DFT results

Ba2O5OsRb [Immm, orthorhombic] / r2SCAN / absolute local spin moment on Os including SOC 1.20 μ_B
AmEuO8V2 [I-4m2, tetragonal] / r2SCAN / absolute local spin moment on Eu including SOC 6.10 μ_B / absolute local spin moment on Am including SOC 5.05 μ_B / total spin moment M_spin with spin–orbit coupling (SOC) 11.80 μB per formula unit
Na5Am3O8 [R-3m] / r2SCAN / absolute local spin moment on Am including SOC 4.72 μ_B / total spin moment M_spin with spin–orbit coupling (SOC) 15.50 μB per formula unit
MoNi4Pt3 [I4/mmm, tetragonal] / r2SCAN / absolute local spin moment on Ni including SOC 0.30 μ_B
CuNaO4Pt [Imma, orthorhombic] / r2SCAN / absolute local spin moment on Cu including SOC 0.97 μ_B
Br6CaMnSn [P-31c, trigonal] / r2SCAN+U+rVV10 / absolute local spin moment on Mn including SOC 4.56 μ_B
C2CoNp [Amm2, orthorhombic] / r2SCAN / absolute local spin moment on Np including SOC 3.09 μ_B
F6Fr2W [I4/mmm, tetragonal] / r2SCAN+U / absolute local spin moment on W including SOC 0.89 μ_B / total spin moment M_spin with spin–orbit coupling (SOC) 1.93 μB per formula unit